DFT results

| formula | symmetry | theory | result |
|---|---|---|---|
| Co3Se4O10Cl2 | No. 12 | r²SCAN+U | closest Se–O contact distance 1.66 Å; closest Co–O contact distance 2.06 Å; closest Co–Cl contact distance 2.42 Å |
| Pt4Y | No. 74 | r²SCAN | dNN(Pt–Pt) 2.64 Å; closest Y–Pt contact distance 2.88 Å |
| InPr3O | No. 221 | r²SCAN | closest Pr–O contact distance 2.51 Å; closest Pr–In contact distance 3.55 Å |
| Ga5Ti3 | No. 63 | r²SCAN | dNN(Ga–Ga) 2.55 Å; closest Ti–Ga contact distance 2.57 Å |
| Cs3AuF2 | Pmc21 | r²SCAN+rVV10 | closest Cs–F contact distance 2.84 Å; closest Cs–Au contact distance 3.58 Å |
| SrGaAlS4 | P4/nbm | r²SCAN | closest Al–S contact distance 2.25 Å; closest Ga–S contact distance 2.30 Å; closest Sr–S contact distance 3.16 Å |
| Li2SiF6 | P321 | r²SCAN | closest Si–F contact distance 1.69 Å; closest Li–F contact distance 1.93 Å |
| V9Se8 | P1 | r²SCAN | closest V–Se contact distance 2.52 Å; dNN(V–V) 2.55 Å |
| C2H6AlCl3Se | No. 57 | r²SCAN+rVV10 | closest C–H contact distance 1.09 Å; closest C–Se contact distance 1.95 Å; closest Al–Cl contact distance 2.13 Å |
| Al3Cu4Mg | No. 123 | r²SCAN | closest Cu–Al contact distance 2.55 Å; closest Mg–Cu contact distance 2.63 Å |
| CeCdV2O8 | I-4m2 | r²SCAN | closest V–O contact distance 1.71 Å; closest Ce–O contact distance 2.28 Å; closest Cd–O contact distance 2.31 Å |
| Pd3Zr3Mg2 | No. 193 | r²SCAN | dNN(Mg–Mg) 2.74 Å; closest Zr–Pd contact distance 2.76 Å |